First-principles data

[the Bethe-Salpeter equation (on r²SCAN's bands, from G0W0's gap)] MoO3 (space group P4mm), gap: G0W0: theoretical first bright exciton energy (based on the G0W0 gap) = 1.70 eV